Computed values

DFT (r2SCAN) run on Cs3AuGe4 (Pmmn) finished: C11 = 30.3 GPa, C12 = 9.3 GPa, C13 = 9.4 GPa, C22 = 24.6 GPa, C23 = 8.3 GPa, C33 = 70.4 GPa
DFT (r2SCAN) run on Eu₃IrO₇ (europium iridium oxide) (Cmcm, #63) finished: product of resistivity and electron mean free path along the least favourable axis = 120 ×10⁻¹⁶ Ω m², transport spin polarisation = 100 %
DFT (r2SCAN) run on LaSc2In3 (P4/mmm) finished: bulk modulus B_0 = 64 GPa
DFT (r2SCAN) run on Sr3LaTa3O12 (R3m) finished: oxygen 2p occupation number per atom = 5.0, occupied O 2p band center relative to the valence band maximum = -2.07 eV
DFT (r2SCAN) run on CuRu₂(P₂O₇)₂ (P1̄, #2), temp. 600 K finished: cutoff frequency for 50% of the phonon heat transport in 100 nm grains = 78 cm^-1, cutoff frequency for 90% of the phonon heat transport in 100 nm grains = 257 cm^-1
DFT (r2SCAN) run on ordered Hf₀.₅Ti₀.₅O₂(101) surface (I4̄m2, #119), terminated by O over Hf, from the bulk band edges finished: surface ionization potential = 6.31 eV
DFT (r2SCAN) run on Cu₂Ag₂Au₇ intermetallic (Imm2, #44) finished: imaginary dielectric function ε_2 (interband only) at 0.5 eV = 127, imaginary dielectric function ε_2 (interband only) at 0.75 eV = 44, imaginary dielectric function ε_2 (interband only) at 1 eV = 18, imaginary dielectric function ε_2 (interband only) at 1.25 eV = 10, imaginary dielectric function ε_2 (interband only) at 1.5 eV = 6.8, imaginary dielectric function ε_2 (interband only) at 2 eV = 7.0
DFT (r2SCAN) run on Rh₄CuAl₅ intermetallic (P4/mmm, #123) finished: a-axis lattice constant = 2.965 Å, lattice constant c = 14.97 Å, calculated density = 7.701 g/cm3, mean nearest-neighbour distance = 2.573 Å